Computed values

EuMg₂ [P6/mmm] was studied in PBEsol, where its K_0 equals 27 GPa.

Pt₃GeSi₂ [Cm] was studied in PBEsol (remark: doubtful: it relaxed to a cell whose proportions differ from the given one's by over 8%), where its K_0 equals 139 GPa.

Within AM05, SrCaO4 [C2] is found to have a K_0 of 85 GPa.

Within r2SCAN, Zr2VFe3 [R-3m] is found to have a K_0 of 121 GPa.

Within r2SCAN+U, MnCrGeF₆ [Cc] is found to have a K_0 of 15 GPa.

Within r2SCAN, VCr₃Ir₄ [I4/mmm] is found to have a K_0 of 239 GPa.

Within r2SCAN+rVV10, K₃AsSe₃ [P2₁3] is found to have a K_0 of 17 GPa.

Within PET-MAD-S 1.6+D3(BJ) (machine-learned potential), ScZn₃GaO₆ [R3m] is found to have a K_0 of 170 GPa.

BaNd₂Ti₃O₁₀ [Cmcm] was studied in r2SCAN, where its K_0 equals 144 GPa.

trigonal Bi₂Ge₂Te₅ was studied in r2SCAN+rVV10, where its K_0 equals 31 GPa.

Within r2SCAN, YScRuPt [P4mm] is found to have a K_0 of 136 GPa.

Within r2SCAN, CuGaTi2O6 [C2/m] is found to have a K_0 of 65 GPa.

Ba₃Al₂Te₆ [C2/c] was studied in r2SCAN+rVV10, where its K_0 equals 26 GPa.

Within r2SCAN, PdRhTe₃ [Cmc2₁] is found to have a K_0 of 99 GPa.

Within r2SCAN, anhydrous cadmium sulfate (CdSO₄) [Cmcm] is found to have a K_0 of 63 GPa.

Within HSE06, Ni3CuAl6 [P3m1] is found to have a K_0 of 134 GPa.

Ti₄SiC₂ [Cmcm] was studied in r2SCAN, where its K_0 equals 189 GPa.

HfTiAg [P4/nmm] was studied in r2SCAN, where its K_0 equals 119 GPa.

Within PET-OMAD-S (machine-learned potential), LaAgIn₃ [I4mm] is found to have a K_0 of 62 GPa.

Within r2SCAN, Sr₂LaTaO₆ [C2/m] is found to have a K_0 of 134 GPa.

Within r2SCAN, Ni2Au3Zn4 [C2/m] is found to have a K_0 of 148 GPa.

CaCuP [P-6m2] was studied in r2SCAN, where its K_0 equals 81 GPa.

Within r2SCAN, CeTe₂O₆ [P2₁/c] is found to have a K_0 of 34 GPa.

thallium arsenic selenide (Tl₃AsSe₃) [R3m] was studied in rVV10, where its K_0 equals 24 GPa.